Computed values

Compound  Space group  Theory  Main component Vzz of the EFG tensor at Bi [×10²¹ V/m²]  Quadrupole asymmetry parameter for bismuth  Magnitude of CQ(Bi) [MHz]  Highest Bi NQR frequency [MHz]
Pd4PtBi  C2/m  DFT-r2SCAN  9.31  0.52  95.0  15.5